DFT results

At the DFT-r2SCAN level, RhHg₂ (space group Fm-3m, cubic) shows a conventional cell volume of 255.5 Å³ and a number of atoms in the cell of 12.
According to DFT-r2SCAN, Co₄Pd₃ (space group I4/mmm, tetragonal) has a conventional cell volume (Z = 2) of 177.7 Å³ and a volume per atom of 12.69 Å³.
According to DFT (LDA), Pb₂GeHgTe₄ (space group Cmmm, orthorhombic) has a conventional cell volume of 473.7 Å³, a number of formula units Z of 2 and a volume per atom of 29.61 Å³.
According to DFT-r2SCAN, Ba₂CoSi (space group R3m, rhombohedral) has a conventional cell volume (hexagonal axes, Z = 3) of 401.3 Å³.